{"formula": "6H-silicon carbide", "sg": "P63mc, No. 186", "xc": "Tersoff (force field)", "unit cell volume [Å³]": 121.0, "number of formula units Z": 6, "volume per atom [Å³]": 10.09}
{"formula": "Ag2Sc3C", "sg": "Cmmm, No. 65", "xc": "r2SCAN meta-GGA", "conventional cell volume (12 atoms) [Å³]": 215.0}
{"formula": "ordered Cd0.5Zn0.5O", "sg": "P3m1, No. 156", "xc": "DFT (PBEsol)", "unit cell volume [Å³]": 166.5, "number of atoms in the cell": 12}
{"formula": "rock-salt scandium nitride", "sg": "Fm-3m, No. 225", "xc": "DFT (PBEsol)", "unit-cell volume [Å³]": 89.00, "number of atoms in the cell": 8, "volume per atom [Å³]": 11.12}
{"formula": "Ge2BiGaTe5", "sg": "P3m1, No. 156", "xc": "rev-vdW-DF2", "cell volume (Z = 1) [Å³]": 262.7, "volume per atom [Å³]": 29.19}
{"formula": "In7Te", "sg": "Fm-3m", "xc": "PET-OMat-S (machine-learned potential)", "unit cell volume [Å³]": 926.9, "number of formula units Z": 4}
{"formula": "SnZrBa2O6", "sg": "Fm-3m, No. 225", "xc": "AM05", "unit cell volume [Å³]": 575.5, "number of atoms in the cell": 40}
{"formula": "rock-salt lead telluride", "sg": "Fm-3m, No. 225", "xc": "DFT-LDA", "unit cell volume [Å³]": 258.8, "number of atoms in the cell": 8, "volume per atom [Å³]": 32.35}
{"formula": "Hf2GeN", "sg": "P63/mmc, No. 194", "xc": "SevenNet-0 (machine-learned potential)", "volume of the conventional unit cell (8 atoms) [Å³]": 123.8, "volume per atom [Å³]": 15.47}
{"formula": "LiFe5", "sg": "P4/mmm, No. 123", "xc": "r2SCAN meta-GGA", "cell volume V (Z = 1) [Å³]": 74.71}
{"formula": "MgPb3", "sg": "P-6m2", "xc": "PET-OMat-S (machine-learned potential)", "unit-cell volume [Å³]": 119.6, "number of atoms in the cell": 4}
{"formula": "Al2BaSe2Te2", "sg": "Cccm, No. 66", "xc": "r2SCAN meta-GGA", "volume of the unit cell [Å³]": 924.8, "number of formula units Z": 4}
{"formula": "Al(OH)3·H2O", "sg": "Pc", "xc": "r²SCAN+D4", "cell volume V (20 atoms) [Å³]": 129.8, "volume per atom [Å³]": 6.490}
{"formula": "ordered Hg0.4Zn0.6S", "sg": "R3m, No. 160", "xc": "Stillinger-Weber (force field)", "unit cell volume (hexagonal axes, 30 atoms) [Å³]": 654.2, "volume per atom [Å³]": 21.81}
{"formula": "Zn2SiSe4", "sg": "Fd-3m, No. 227", "xc": "optPBE-vdW", "unit-cell volume [Å³]": 1241, "number of atoms in the cell": 56, "volume per atom [Å³]": 22.17}
{"formula": "c-boron nitride", "xc": "DFT (PBE)", "unit cell volume (Z = 4) [Å³]": 47.55}
{"formula": "CuBiBaS3", "sg": "Cmcm, No. 63", "xc": "r2SCAN meta-GGA", "volume of the unit cell (24 atoms) [Å³]": 578.6}
{"formula": "RbK2I3", "sg": "P-3m1", "xc": "vdW-DF", "unit cell volume [Å³]": 291.7, "number of atoms in the cell": 6, "volume per atom [Å³]": 48.61}
{"formula": "B2NP", "sg": "Pmn21, No. 31", "xc": "r2SCAN meta-GGA", "unit cell volume (8 atoms) [Å³]": 69.20}
{"formula": "PbSnTe2", "sg": "Pmm2", "xc": "r2SCAN meta-GGA", "cell volume V [Å³]": 407.0, "number of atoms in the cell": 12}
{"formula": "Au2Ag", "sg": "Immm", "xc": "DFT (PBEsol)", "unit cell volume (Z = 2) [Å³]": 101.0, "volume per atom [Å³]": 16.84}
{"formula": "dicalcium silicide", "sg": "Fm-3m, No. 225", "xc": "r2SCAN meta-GGA", "volume of the conventional unit cell [Å³]": 368.3, "number of formula units Z": 4, "volume per atom [Å³]": 30.70}
{"formula": "InGaS2", "sg": "Pmn21", "xc": "r²SCAN+D4", "unit-cell volume [Å³]": 176.4, "number of formula units Z": 2}
{"formula": "NbScS4", "sg": "P2/c, No. 13", "xc": "HSE06 hybrid DFT", "unit cell volume (Z = 2) [Å³]": 242.4, "volume per atom [Å³]": 20.20}
{"formula": "SrZrO3", "sg": "Imma", "xc": "PET-OMat-S (machine-learned potential)", "unit cell volume [Å³]": 283.9, "number of formula units Z": 4, "volume per atom [Å³]": 14.19}
{"formula": "Hf2SSe3", "sg": "P3m1, No. 156", "xc": "r²SCAN+rVV10", "conventional cell volume [Å³]": 146.7, "number of formula units Z": 1}
{"formula": "dhcp Al", "sg": "P63/mmc", "xc": "DFT (PBEsol)", "unit cell volume [Å³]": 64.95, "number of atoms in the cell": 4}
{"formula": "Al2ZnCu3", "sg": "P4/mmm, No. 123", "xc": "MACE-MPA-0 (machine-learned potential)", "unit cell volume [Å³]": 78.57, "number of formula units Z": 1}
{"formula": "BiZnCsAs", "sg": "I4/mmm, No. 139", "xc": "r²SCAN+rVV10", "cell volume V (16 atoms) [Å³]": 519.8, "volume per atom [Å³]": 32.49}
{"formula": "GaCuSSe", "sg": "Ama2, No. 40", "xc": "DFT (PBE)", "unit cell volume [Å³]": 677.3, "number of formula units Z": 8}
{"formula": "Rh3PtTe8", "sg": "P-3m1, No. 164", "xc": "r2SCAN meta-GGA", "unit cell volume (12 atoms) [Å³]": 298.7}
{"formula": "ordered W0.375Mo0.625", "sg": "Cmm2, No. 35", "xc": "DFT (PBEsol)", "volume of the unit cell [Å³]": 248.1, "number of atoms in the cell": 16, "volume per atom [Å³]": 15.51}